DFT results

With r²SCAN+rVV10, we obtain for cubic Sb5Se8 (F-43m) a total magnetic moment of 0.00 μB/formula unit.

Calculations on MnPtNi6 (P4/mmm) with r²SCAN (remark: another spin order may be lower) yield a total magnetic moment of 8.71 μB/formula unit.

With GGA-PBE, we obtain for hexagonal BaTe (P63/mmc) a total magnetic moment of 0.00 μB/formula unit.

Calculations on LuMn2Si2 (I4/mmm) with TM (remark: other calculations of this phase find no net moment) yield a total magnetic moment of 3.59 μB/formula unit.

Calculations on cubic SnMn3 (Pm-3m) with MS-PBEl (remark: not the ground state) yield a total magnetic moment of 9.47 μB/formula unit.

With TPSS, we obtain for cubic Re2CsO6 (Fd-3m) (remark: another spin order may be lower) a total magnetic moment of 2.37 μB/formula unit.

Calculations on triclinic SrGeO3 (P-1) with r²SCAN yield a total magnetic moment of 0.00 μB/formula unit.

With r²SCAN, we obtain for tetragonal Ni4La2GeSb3 (P4mm) a total magnetic moment of 0.00 μB/formula unit.

Calculations on orthorhombic AlFrHBr3 (Pnma) with HSE06+D3 yield a total magnetic moment of 0.00 μB/formula unit.

Calculations on AgGaSiO5 (P1) with r²SCAN yield a total magnetic moment of 0.17 μB/formula unit.

With r²SCAN, we obtain for cubic SnRh (P213) a total magnetic moment of 0.00 μB/formula unit.

Calculations on trigonal Co2MgO3 (P3m1) with HSE (remark: another spin order may be lower) yield a total magnetic moment of 6.0 μB/formula unit.